Calculations on trigonal MgZn5S3Se3 (P3m1) with MACE-MPA-0 (machine-learned potential) yield a lowest optical phonon at the zone centre (negative if imaginary) of 29.99 cm⁻¹.
With GGA-PBEsol, we obtain for Hf2V2N3 (I4/mmm) a lowest optical phonon at the zone centre (negative if imaginary) of 146.4 cm⁻¹, a resistivity from phonons at 300 K (in the basal plane) of 39.98 μΩ cm, a resistivity from phonons at 300 K (along c) of 24.36 μΩ cm, an electron-phonon coupling constant λ of 0.539 and an electrons' mean free path at 300 K of 3.893 nm.
With r²SCAN, we obtain for Hg3SSeTe (Cm) (on the lattice of Cd3SSeTe) a lowest optical phonon at the zone centre (negative if imaginary) of 14.80 cm⁻¹.
Calculations on monoclinic Sr2ZrNbO6 (C2/m) with GGA-PBEsol yield a lowest optical phonon at the zone centre (negative if imaginary) of 67.88 cm⁻¹.
With r²SCAN, we obtain for rhombohedral SrPb3S4 (R-3m) (uniaxial strain ∥ [1-100]: -0.5%) a lowest optical phonon at the zone centre (negative if imaginary) of 33.16 cm⁻¹.
Calculations on TiRhCu2 (I4/mmm) with MACE-MPA-0 (machine-learned potential) yield a lowest optical phonon at the zone centre (negative if imaginary) of 152.4 cm⁻¹.
Calculations on rhombohedral ordered Sn0.4Si0.4Ge0.2 (R3m) ([0001] axis strained by -2.4%, remaining dimensions unchanged) with PET-OMat-S (machine-learned potential) yield a lowest optical phonon at the zone centre (negative if imaginary) of 34.79 cm⁻¹.
With r²SCAN, we obtain for tetragonal aluminum monoxycarbide (Al2CO) (I-42d) a lowest optical phonon at the zone centre (negative if imaginary) of 280.5 cm⁻¹, a mean lattice thermal conductivity at 300 K of 42.38 W/(m K), a lattice thermal conductivity across the c axis at 300 K of 40.05 W/(m K), a lattice thermal conductivity along the c axis at 300 K of 47.05 W/(m K) and a mean lattice thermal conductivity at 300 K with a single isotope of each element of 42.45 W/(m K).
Calculations on monoclinic ordered ZrS1.75Se0.25 (Cm) with PET-OMat-S+D3(BJ) (machine-learned potential) yield a lowest optical phonon at the zone centre (negative if imaginary) of 67.04 cm⁻¹.
With r²SCAN, we obtain for cubic InCu4Sn (F-43m) a lowest optical phonon at the zone centre (negative if imaginary) of 60.43 cm⁻¹.
With SevenNet-l3i5 (machine-learned potential), we obtain for orthorhombic tin dioxide (SnO2) (Pbca) ((001) plane strained biaxially by +1.5%) a lowest optical phonon at the zone centre (negative if imaginary) of 37.47 cm⁻¹.
With r²SCAN, we obtain for CdHgS2 (C2) (-1.2% biaxial strain in the (010) plane) a lowest optical phonon at the zone centre (negative if imaginary) of 32.65 cm⁻¹.
With GGA-PBEsol, we obtain for TiGeSi2O8 (Immm) a lowest optical phonon at the zone centre (negative if imaginary) of 116.1 cm⁻¹, a mean electronic relative permittivity of 4.814 and a long-wavelength refractive index (mean over directions) of 2.194.
Calculations on MnP-type PdSi (Pnma) (-2.4% uniaxial strain along [001]) with r²SCAN yield a lowest optical phonon at the zone centre (negative if imaginary) of 84.39 cm⁻¹.
With GGA-PBEsol, we obtain for monoclinic AgPb2Br5 (C2/c) a lowest optical phonon at the zone centre (negative if imaginary) of 22.84 cm⁻¹, a mean electronic relative permittivity of 6.574 and a long-wavelength refractive index (mean over directions) of 2.564.
With PET-OMat-S (machine-learned potential), we obtain for tetragonal Ni2CuGa (P4/mmm) a lowest optical phonon at the zone centre (negative if imaginary) of 149.9 cm⁻¹.